Calculated properties

AuSbO3 [C2/m] by HSE06+SOC → intrinsic σ/τ at room temperature 0.00024 ×10¹⁸ per Ω m s, intrinsic σ/τ at 600 K 0.048 ×10¹⁸ per Ω m s, intrinsic σ/τ at 900 K 0.36 ×10¹⁸ per Ω m s
hexagonal zinc indium sulfide [P-3m1] by r2SCAN+SOC (remark: The undoped crystal's own electrons and holes change the coefficient by 10 μV/K or more up to 10¹⁹ per cm³ at 600 K and up to 10²⁰ at 900 K, and the second set's often at heavier doping and lower temperature too. Those values, of which some even have their sign reversed, hang on the gap, and on giving electrons and holes the same relaxation time. r2SCAN usually makes a gap too narrow. HSE06 gives these bands a gap of 1.00 eV) → intrinsic σ/τ at room temperature 0.00014 ×10¹⁸ per Ω m s, intrinsic σ/τ at 600 K 0.048 ×10¹⁸ per Ω m s, intrinsic σ/τ at 900 K 0.37 ×10¹⁸ per Ω m s
Bi2Ir [P21/c] by r2SCAN+SOC (remark: The undoped crystal's own electrons and holes change the coefficient by 10 μV/K or more up to 10²⁰ per cm³ at 300 K, up to 10²⁰ at 600 K and up to 10²¹ at 900 K, and the second set's often at heavier doping and lower temperature too. Those values, of which some even have their sign reversed, hang on the overlap, and on giving electrons and holes the same relaxation time. HSE06 gives these bands a gap of 0.07 eV) → σ/τ (undoped, best-conducting axis, 300 K) 3.9 ×10¹⁸ per Ω m s, σ/τ (undoped, best-conducting axis, 600 K) 8.1 ×10¹⁸ per Ω m s, σ/τ (undoped, best-conducting axis, 900 K) 15 ×10¹⁸ per Ω m s, second-largest principal value of intrinsic σ/τ at room temperature 3.8 ×10¹⁸ per Ω m s, second-largest principal value of intrinsic σ/τ at 600 K 7.7 ×10¹⁸ per Ω m s, second-largest principal value of intrinsic σ/τ at 900 K 14 ×10¹⁸ per Ω m s
SrNiO3 (strontium nickelate) [P63mc] by r2SCAN+U+SOC → intrinsic σ/τ at 900 K 0.00020 ×10¹⁸ per Ω m s